Calculated properties

At the HSE06 + SOC level, electron transport in tetragonal CuHg$_{2}$BS$_{4}$ (I$\bar{4}$, tetragonal) shows a highest power factor over relaxation time (with a coefficient of at least 100 microvolt per K, 300 K) of 1.7 ×10¹⁰ W/(m K² s) and a highest power factor over relaxation time (with a coefficient of at least 100 microvolt per K, 600 K) of 4.7 ×10¹⁰ W/(m K² s).
According to r2SCAN+SOC, orthorhombic indium aluminum arsenide InAl$_{2}$As$_{3}$ (Cmc2$_{1}$, orthorhombic) (remark: doubtful: it includes the strain energy of another functional's geometry) has an energy of formation of -0.55 eV/atom.